First-principles data

* tetragonal PbCdIn$_2$Te$_4$ (lead cadmium indium telluride) in #123: r2SCAN+rVV10 magnetization M 0.00 μ_B/atom
* cubic Pt-Au compound Pt$_2$Au in #227: PBE magnetization M 0.00 μ_B/atom
* CuPt-type InAlP$_2$: r2SCANh magnetization M 0.00 μ_B/atom
* cubic Fe3AuN in Pm-3m, no. 221: r²SCAN magnetization M 1.63 μ_B/atom
* orthorhombic KHBr$_2$ in #62: r2SCAN+rVV10 magnetization M 0.00 μ_B/atom
* hexagonal Nb$_6$BS$_3$ in #182: LDA magnetization M 0.00 μ_B/atom
* orthorhombic Mo-Ag compound MoAg$_2$ in #71: r²SCAN magnetization M 0.34 μ_B/atom
* BeGa4As4Te in R3m: r²SCAN magnetization M 0.00 μ_B/atom
* orthorhombic TaNb$_2$N$_5$ (tantalum niobium nitride) in #36: r²SCAN magnetization M 0.00 μ_B/atom
* cubic Li-Ti-Al compound LiTi$_2$Al in #225: r²SCAN magnetization M 0.00 μ_B/atom
* orthorhombic FLiBe in #40: r2SCAN+rVV10 magnetization M 0.00 μ_B/atom
* cubic MgZrCl$_6$ (magnesium zirconium chloride) in #225: r²SCAN magnetization M 0.00 μ_B/atom
* PtZrSe4 in P2/c: r2SCAN+rVV10 magnetization M 0.00 μ_B/atom
* hexagonal Ta-Co compound TaCo$_3$ in #194: r²SCAN magnetization M 0.00 μ_B/atom
* tetragonal LiMnZnAs$_2$ (lithium manganese zinc arsenide) in #82: r²SCAN magnetization M 0.80 μ_B/atom
* trigonal Bi$_2$B$_4$O$_6$Se$_3$ in #147: r²SCAN magnetization M 0.00 μ_B/atom
* LiHgS in I4/mmm: vdW-DF-cx magnetization M 0.00 μ_B/atom
* cubic Lu-In compound LuIn$_3$ in #221: PBE magnetization M 0.00 μ_B/atom
* rhombohedral CrHS$_2$ in #160: PBE magnetization M 0.00 μ_B/atom
* tetragonal Na$_2$BeGeO$_4$ in #82: r2SCANh magnetization M 0.00 μ_B/atom
* AcSiI in P-3m1: optB86b-vdW magnetization M 0.00 μ_B/atom
* tetragonal Cs-Mg-Bi compound CsMg$_4$Bi$_3$ in #123: r2SCAN+rVV10 magnetization M 0.00 μ_B/atom
* Y2MgRh in Fm-3m: r²SCAN magnetization M 0.00 μ_B/atom
* monoclinic Sc-Au compound ScAu$_4$ in #11: r²SCAN magnetization M 0.00 μ_B/atom